DFT results

BiScCl6 [P-31c]; Meep, on r2SCAN with the gap of HSE06; wire-grid extinction ratio at 193 nm: 39.2 dB; wire-grid transmittance at 193 nm: 29 %
AlSr2Ge3 [Pnma, no. 62]; Meep, on r2SCAN; wire-grid extinction ratio at 193 nm: 11.4 dB; wire-grid transmittance at 193 nm: 26 %